Simulation summary

Compound & Space group & System & Method & Frequency ω at which the normalized cumulative κ$_L$ reaches 50% [cm-1] & Frequency ω at which the normalized cumulative κ$_L$ reaches 90% [cm-1] \\
\hline
NbOI2 & C2 & at 300 K & r2SCAN+rVV10 & 58 & 236 \\